Calculated properties

We ran r2SCAN+rVV10 on amorphous 90HfO₂·10ZrO₂ (remark: a learned potential made the glass) and found that its density is 9.16 g/cm³.
We ran r²SCAN on PdSc2O4 (P21/c) and found that its density is 5.18 g/cm³, its energy above competing phases is 107 meV/atom, its cohesive energy is 6.18 eV/atom and its states at Fermi level is 0.05 per eV per atom.